Task: estimate the SevenNet-0 (machine-learned potential) result for ordered Hf<sub>0.5</sub>Zr<sub>0.5</sub>GeO<sub>4</sub> (Cm).
Answer: unit cell volume 319.6 Å³ and number of atoms in the cell 24

Task: estimate the PET-OMAD-S (machine-learned potential) result for Sc<sub>3</sub>InGa<sub>2</sub>N<sub>6</sub> (scandium indium gallium nitride) (P3m1).
Answer: volume of the conventional unit cell (Z = 1) 161.0 Å³ and volume per atom 13.42 Å³

Task: estimate the DFT (r2SCAN) result for ScOsB<sub>2</sub> (scandium osmium boride) (Pnma).
Answer: cell volume V 180.2 Å³, number of formula units Z 4 and volume per atom 11.26 Å³

Q: What does EAM (force field) give for TiMo<sub>2</sub>AlCo<sub>8</sub> intermetallic (P3m1)?
A: The cell volume V is 157.6 Å³, the number of formula units Z is 1 and the volume per atom is 13.13 Å³.

Q: What does PBE+D3(BJ) give for WMoS<sub>3</sub>Se (Cm)?
A: The cell volume V is 431.4 Å³ and the number of formula units Z is 4.

Q: What does MACE-MPA-0 (machine-learned potential) give for Fe<sub>2</sub>Co<sub>3</sub>Ni<sub>3</sub> intermetallic (Pmc2<sub>1</sub>)?
A: The cell volume V is 179.7 Å³ and the number of atoms in the cell is 16.

Task: estimate the PET-MAD-S 1.6 (machine-learned potential) result for Pd6Cu2AgZn3 (P-1).
Answer: unit-cell volume 170.4 Å³ and number of atoms in the cell 12

Task: estimate the SevenNet-0+D3(BJ) (machine-learned potential) result for CF<sub>4</sub> (carbon tetrafluoride) (Cmc2<sub>1</sub>).
Answer: volume of the unit cell 280.7 Å³ and number of formula units Z 4

Task: estimate the r2SCAN+rVV10 result for NaMnH3 (R-3m).
Answer: unit cell volume (hexagonal axes) 295.5 Å³ and number of formula units Z 6

Q: What does hybrid DFT (HSE06) give for Sr<sub>6</sub>Bi<sub>3</sub>IBr<sub>2</sub> (C2/m)?
A: The conventional cell volume is 947.2 Å³ and the number of atoms in the cell is 24.

Q: What does DFT-PBEsol give for Mg<sub>2</sub>PN<sub>3</sub> (Cmc2<sub>1</sub>)?
A: The unit cell volume (Z = 4) is 259.4 Å³.

Task: estimate the DFT-PBEsol result for BaIr<sub>4</sub>In<sub>6</sub> intermetallic (I-42m).
Answer: volume of the unit cell 485.6 Å³ and number of formula units Z 2

Q: What does DFT-PBE give for Cu2ZnSnS4 (I-4)?
A: The volume of the unit cell is 330.7 Å³, the number of formula units Z is 2 and the volume per atom is 20.67 Å³.

Task: estimate the r2SCAN+rVV10 result for wolframite-type iron(III) niobate.
Answer: unit cell volume 129.5 Å³ and number of atoms in the cell 12

Q: What does PET-OMAD-S (machine-learned potential) give for Ba<sub>2</sub>CuInO<sub>3</sub>S (P4/nmm)?
A: The cell volume V (16 atoms) is 279.0 Å³.

Q: What does DFT (LDA) give for Ti<sub>6</sub>RhPd intermetallic (Pm-3)?
A: The conventional cell volume is 119.5 Å³ and the number of formula units Z is 1.

Q: What does DFT-PBEsol give for Co6NbSi4 (P-6m2)?
A: The unit-cell volume (11 atoms) is 125.0 Å³ and the volume per atom is 11.36 Å³.

Q: What does HSE06+D3 give for Lu2Sc2S4Br3Cl (Fmm2)?
A: The volume of the unit cell is 1304 Å³ and the number of formula units Z is 4.

Task: estimate the hybrid DFT (HSE06) result for ZnSnTe<sub>2</sub> (zinc tin telluride) (R-3m).
Answer: cell volume V (hexagonal axes) 661.7 Å³, number of atoms in the cell 24 and volume per atom 27.57 Å³

Q: What does EAM (force field) give for Pt<sub>4</sub>Cu<sub>5</sub>Al intermetallic (P-1)?
A: The volume of the conventional unit cell (10 atoms) is 128.8 Å³.

Q: What does rev-vdW-DF2 give for TaW3S8 (P-6m2)?
A: The unit-cell volume is 219.5 Å³, the number of atoms in the cell is 12 and the volume per atom is 18.29 Å³.

Task: estimate the r2SCAN+U result for CuMn(CO<sub>3</sub>)<sub>2</sub> (P-1).
Answer: volume of the conventional unit cell (Z = 2) 196.2 Å³

Task: estimate the rev-vdW-DF2 result for PbLuCuSe<sub>3</sub> (lead lutetium copper selenide) (Cmcm).
Answer: conventional cell volume (24 atoms) 559.9 Å³

Q: What does r2SCAN+D3(BJ) give for NbSn<sub>2</sub>S<sub>4</sub>Se<sub>2</sub> (C2/m)?
A: The cell volume (18 atoms) is 421.5 Å³.

Task: estimate the DFT (LDA) result for Ba<sub>2</sub>ZrSi<sub>2</sub>O<sub>8</sub> (P4bm).
Answer: volume of the conventional unit cell (Z = 2) 381.4 Å³

Q: What does vdW-DF-cx give for orthorhombic holmium cobaltite?
A: The cell volume V (20 atoms) is 200.8 Å³ and the volume per atom is 10.04 Å³.

Q: What does rVV10 give for C<sub>4</sub>H<sub>5</sub>N<sub>2</sub>O<sub>3</sub>P (P2<sub>1</sub>/c)?
A: The conventional cell volume (60 atoms) is 628.4 Å³.

Task: estimate the LAK result for bcc chromium.
Answer: volume of the unit cell 23.46 Å³ and number of atoms in the cell 2

Q: What does r2SCAN+rVV10 give for Ti<sub>2</sub>RuCu intermetallic (Fm-3m)?
A: The unit cell volume is 227.9 Å³ and the number of formula units Z is 4.

Task: estimate the r2SCAN+rVV10 result for CuHg<sub>2</sub>BS<sub>4</sub> (I-4).
Answer: volume of the unit cell 303.3 Å³ and number of atoms in the cell 16

Task: estimate the hybrid DFT (HSE06) result for Ga3Al5 (Cmmm) (remark: doubtful: it relaxed to a cell whose proportions differ from the given one's by over 8%).
Answer: unit cell volume 269.4 Å³ and number of atoms in the cell 16

Task: estimate the DFT (r2SCAN) result for Ca<sub>3</sub>B<sub>2</sub>N<sub>4</sub> (Pnnm).
Answer: unit cell volume (Z = 6) 781.4 Å³